First-principles data

With r2SCAN+rVV10, we obtain for WSSe/TeO<sub>2</sub> bilayer a binding energy of 16.46 meV/Å², a spacing of 3.191 Å and an interface dipole of 0.04 eV.

Calculations on La<sub>2</sub>InSbTe<sub>6</sub> in Cm, monoclinic with DFT (r2SCAN) yield a hole mass (harmonic mean over directions) of 0.521 m_e.

With MACE-MPA-0 (machine-learned potential), we obtain for KBi<sub>2</sub>NbO<sub>6</sub> in C2/m, monoclinic a volume of 16.6 Å³ per atom.

With r2SCAN+rVV10, we obtain for a film of hexagonal Co(0001) on CdF<sub>2</sub>(111), coincidence cell 2 (remark: this method failed a lab check: work of separation) a work of separation of 0.966 J/m².

With DFT (r2SCAN), we obtain for Cu<sub>3</sub>Zn in Pmmn, orthorhombic a formation energy of -0.07 eV per atom. Experiment gives Cu3Zn (phase not stated) a formation enthalpy of -0.0781 eV/atom (298 K).

Calculations on CoPtSi4 in P4/mmm with DFT (r2SCAN) yield a unscreened plasma energy of free electrons of 5.12 eV, a least unscreened plasma energy over polarisations of 4.58 eV, a lowest plasmon of 20.86 eV, a sunlight absorbed by an opaque piece of 48 %, a daylight through a 10 nm film of 46 % and a width of hyperbolic range of 0.00 eV.

Calculations on hole transport in AlB2-type titanium diboride with r2SCAN + spin-orbit coupling (remark: The undoped crystal's own electrons and holes change the coefficient by 10 μV/K or more up to 10²¹ per cm³ at 300 K, up to 10²¹ at 600 K and up to 10²¹ at 900 K, and the second set's often at heavier doping and lower temperature too. Those values, of which some even have their sign reversed, hang on the overlap, and on giving electrons and holes the same relaxation time. r2SCAN can close a real gap) yield a Seebeck coefficient at 300 K (doping 1e+18 per cm³) of -18 μV/K, a Seebeck coefficient at 300 K (doping 1e+19 per cm³) of -18 μV/K, a Seebeck coefficient at 300 K (doping 1e+20 per cm³) of -18 μV/K and a Seebeck coefficient at 300 K (doping 1e+21 per cm³) of -21 μV/K.

With DFT (r2SCAN), we obtain for Zr<sub>2</sub>Rh<sub>2</sub>AsP in P-4m2, tetragonal a mean electronic relative permittivity of 15.07 and a long-wavelength refractive index (mean over directions) of 3.882.